optB88-vdW predicts that GaWP in C2, #5 has a theoretical band gap E$_g$ of 0.00 eV.
r2SCAN+rVV10 gives P4/nmm SmSF(001) on Fd-3m Ge(100), fit 3 a work of separation of 1.00 J m-2, a shortest film–substrate distance of 2.39 Å and an interfacial dipole shift of -0.0186 eV.
hybrid DFT (HSE06) predicts that a pair made of the Zn vacancy and Al replacing Zn in sphalerite (ZnS) (remark: the host may rearrange around Al_Zn–v_Zn(+1); shallow levels aren't counted) has a maximum stable charge of 1 e.
DFT (r2SCAN) gives Fe$_{13}$Ge$_3$ in Pm-3m, #221 a volume per atom of 12.0 Å3/atom.
r2SCAN+U gives GeV$_2$O$_6$ in P-1, #2 a vibrational Helmholtz free energy at 50 K of 78 meV per atom, a vibrational Helmholtz free energy at 100 K of 77 meV per atom, a vibrational Helmholtz free energy at 200 K of 72 meV per atom, a vibrational Helmholtz free energy at 298 K of 60 meV per atom, a vibrational Helmholtz free energy at 600 K of -11 meV per atom and a vibrational Helmholtz free energy at 1000 K of -158 meV per atom.
r2SCAN+rVV10 gives beta-GeSe$_2$ in P2$_1$/c, #14 a shear modulus μ of 10 GPa and an elastic modulus of 24 GPa. In experiments on GeSe2 (amorphous), the shear modulus is 10 GPa and the Young's modulus is 27.5 GPa.
r2SCAN+D3(BJ) predicts that 1T-NbS$_2$ in P-3m1, #164 has a theoretical band gap E$_g$ of 0.00 eV. Measurements on NbS2 (phase not stated) find a band gap of 0 eV (a metal, no gap).
DFT (r2SCAN) gives Sc8Zr2ZnHg in I4/mmm (+1% uniaxial strain along [110]) a cell parameter a of 4.620 Å, a c-axis length of 26.04 Å, a crystal density of 4.828 g/cm3, an avg. NN distance r$_{NN}$ of 3.076 Å, a distance from zinc to the closest atom in its first coordination shell of 2.958 Å and a maximum distance from Zn to its first-shell neighbors of 3.279 Å.
DFT (r2SCAN) predicts that HfPSe in Immm has a ratio of absorption cross-section to particle volume for a small sphere suspended in water at wavelengths of 400 to 700 nm of 6.3 μm²/μm³ and a ratio of absorption cross-section to particle volume for a small sphere suspended in water at wavelengths of 700 to 1350 nm of 6.4 μm²/μm³.
DFT (r2SCAN) gives a (100)-oriented GaAuMg$_6$ surface in I4/mmm, #139 (4.9 Å film) a WF of 3.90 eV.
hybrid DFT (HSE06) gives RhAgSe$_2$ in P6$_3$/mmc, #194 a theoretical band gap E$_g$ of 0.88 eV.
DFT (r2SCAN) predicts that Mg3Ga in Pm-3m has a lowest zone-center optical phonon frequency (negative if imaginary) of 138.2 1/cm, an EPC constant λ of 0.480 and a mean free path of electrons at room temperature of 12.04 nm.
r2SCAN+rVV10 with HSE06 band edges gives BaTiO$_3$(100) (P4mm) on top of KYS$_2$(0001) (R-3m), coincidence cell 3 a band offset VBM(BaTiO$_3$) − VBM(KYS$_2$) of -2.48 eV and a band offset CBM(BaTiO$_3$) − CBM(KYS$_2$) of -2.45 eV.
DFT (r2SCAN) predicts that Si$_{0.58}$Y$_{0.35}$Al$_{0.07}$O$_{1.09}$N$_{0.467}$ glass (remark: a learned potential made the glass) has an energy of formation of -2.630 eV per atom.
r2SCAN+U+rVV10 gives NiNa$_2$Br$_4$ in Cmmm, #65 a formation energy from the elements of -1.27 eV per atom.
DFT (r2SCAN) gives AuNi$_2$Fe in I4/mmm, #139 a width of the photon-energy range with hyperbolic dispersion of 0.00 eV and an average interband dielectric loss factor ε″ over the 800–2500 nm band of 32.